DFT results

[r2SCAN meta-GGA] TaCoNiZn (F-43m): nearest neighbours (Co–Zn) = 2.56 Å, nearest neighbours (Ta–Co) = 2.56 Å, nearest neighbours (Ta–Ni) = 2.56 Å
[r2SCAN meta-GGA] IrPdGa2 (P4/mmm, #123): field gradient Vzz (Pd) = 4.00 ×10²¹ V/m², field gradient's asymmetry (Pd) = 0.00, quadrupole coupling size (Pd) = 63.8 MHz, highest NQR line (Pd) = 19.1 MHz, field gradient Vzz (Ga) = -2.20 ×10²¹ V/m², field gradient's asymmetry (Ga) = 0.00
[r2SCAN meta-GGA] glassy hafnium-silicon-oxygen (16.7 at.% Hf, 16.7 at.% Si and 66.7 at.% O), S(Hf) center, mean over sites, Fermi level at the valence band's top, against orthorhombic S8 and hcp Hf (remark: the same calculation in HSE06 failed its lab check; a learned potential made the glass): formation energy (charge +2) = 6.06 eV, formation energy (charge +1) = 8.35 eV, formation energy (charge 0) = 8.71 eV, formation energy (charge -1) = 11.90 eV
[r2SCAN shifted to the HSE06 gap] ordered Zr0.5Ti0.5PtSn (Pm, #6): calculated onset above band gap = 0.49 eV, onset of direct absorption at 10 per μm = 2.06 eV, direct absorption at 589 nm = 14 per μm, efficiency of an ideal solar cell 0.5 μm thick by direct absorption = 19.5 %
[r2SCAN meta-GGA] Ba5In2 (Ibam, #72): shear modulus = 10.1 GPa, Young's modulus = 25.0 GPa, Poisson ratio = 0.23, density = 4.72 g/cm³, hydrostatic bulk modulus = 15.5 GPa, universal anisotropy index = 0.07
[r2SCAN meta-GGA] Al2Se3 (aluminum selenide) (Cc, #9): bulk modulus = 35 GPa
[r2SCAN meta-GGA] Y5Ru2In (I4/mcm, #140): electrons per atom (filled shells, In 5p) = 2.7, band centre from the Fermi level (filled shells, In 5p) = -1.62 eV
[r2SCAN meta-GGA] Gd8RhTa7O32 (P1, #1): energy of formation = -3.26 eV per atom
[r2SCAN meta-GGA] 2H-aluminum phosphide, (10-10) slab, AlP-terminated, with AlP beneath, from the bulk band edges: surface electron affinity = 3.58 eV
[r2SCAN meta-GGA] Mn2Al2O7 (P2/m, #10): energy of formation = -2.58 eV per atom
[r2SCAN meta-GGA] Y4Ni3Ga (Pmm2, #25): bulk modulus = 76 GPa
[r2SCAN meta-GGA] BN (F-43m), C on B's site next to interstitial H: metastable transition level above valence band (-1/-2) = 4.18 eV